Compound & Space group & Functional & Result \\
\hline
spinel Y$_{2}$CdS$_{4}$ & Fd$\bar{3}$m & PBEsol & cell volume V (Z = 8) 1380 Å³ \\
Bi2Sn5Te4Se4 & P-3m1 & r²SCAN+rVV10 & cell volume V 452.4 Å³; number of formula units Z 1 \\
CaCdC4N4S4 & C2 & r2SCAN & cell volume V (Z = 2) 548.4 Å³; volume per atom 19.58 Å³ \\
orthorhombic Sc$_{5}$Si$_{2}$Bi$_{2}$ & Cmce & r2SCAN & cell volume V 802.4 Å³; number of atoms in the cell 36 \\
orthorhombic TiNbSi$_{4}$ & Pmma & PBEsol & cell volume V (12 atoms) 171.5 Å³ \\
ZrNb3C4 & R-3m & r2SCAN & cell volume V (hexagonal axes, 24 atoms) 279.8 Å³ \\
r-BN & R3m & LDA & cell volume V (hexagonal axes) 50.64 Å³; number of formula units Z 3; volume per atom 8.439 Å³ \\
rhombohedral Cu$_{3}$Be$_{8}$Al & R3m & r2SCAN & cell volume V (hexagonal axes) 329.0 Å³; number of atoms in the cell 36 \\
Pb3Si3N8 & P-6 & PBEsol & cell volume V (14 atoms) 192.1 Å³ \\
monoclinic ordered Ge$_{1.5}$Sn$_{0.5}$SiN$_{4}$ & Pm & PBEsol & cell volume V (14 atoms) 174.7 Å³; volume per atom 12.48 Å³ \\
tetragonal Ag$_{4}$Al & I4/m & LDA & cell volume V (Z = 2) 159.3 Å³ \\
lithium zinc vanadate (LiZnVO4) & I2_12_12_1, no. 24 & r2SCAN & cell volume V (28 atoms) 331.2 Å³ \\
Ba3CdSn2O8 & Pm & PBEsol & cell volume V 223.1 Å³; number of atoms in the cell 14 \\
2H-copper(I) gallium oxide & P6$_{3}$/mmc & LDA & cell volume V 84.95 Å³; number of formula units Z 2 \\
Bi4Ti3O12 & I4/mmm & r²SCAN+D3(BJ) & cell volume V (38 atoms) 471.8 Å³; volume per atom 12.42 Å³ \\
cubic CoGe (cobalt monogermanide) & F$\bar{4}$3m & PET-OMat-S (machine-learned potential) & cell volume V (8 atoms) 145.9 Å³ \\
rhombohedral Sc$_{2}$InS & R$\bar{3}$m & PET-OMat-S (machine-learned potential) & cell volume V (hexagonal axes) 253.5 Å³; number of formula units Z 3; volume per atom 21.13 Å³ \\
zinc-blende Si$_{0.5}$Ge$_{0.5}$ & - & LDA & cell volume V (8 atoms) 168.7 Å³ \\
hexagonal ScAgSn & P$\bar{6}$m2 & optB88-vdW & cell volume V 63.11 Å³; number of formula units Z 1; volume per atom 21.04 Å³ \\
orthorhombic Sc$_{2}$Zr$_{2}$Co$_{2}$In$_{5}$ & Pbam & r2SCAN & cell volume V (22 atoms) 443.5 Å³ \\
orthorhombic ordered Zr$_{0.5}$Ti$_{0.5}$Ge & Pmma & WC & cell volume V 139.6 Å³; number of atoms in the cell 8 \\
tetragonal CSe$_{2}$ (carbon diselenide) & P4$_{2}$/mnm & r²SCAN+D4 & cell volume V 186.5 Å³; number of atoms in the cell 6; volume per atom 31.09 Å³ \\
Ca2Rh & Fm-3m & PBEsol & cell volume V (Z = 4) 316.3 Å³ \\
CsAuGa & Cmce & r2SCAN & cell volume V 902.4 Å³; number of atoms in the cell 24; volume per atom 37.60 Å³ \\